Simulation summary

FeTi₃N₃ in P4/mmm by r2SCAN meta-GGA (remark: the magnetic order is undecided) → largest atomic moment 1.67 μB, magnetisation 0.18 T, size of the spin polarisation at Fermi level 18 %, lead of parallel spins over the best other order 3 meV per magnetic atom
Li₄Zn₂Fe₃S₇ in C2 by r2SCAN meta-GGA → largest atomic moment 3.22 μB, magnetisation 0.00 T, lead of parallel spins over the best other order -96.8 meV per magnetic atom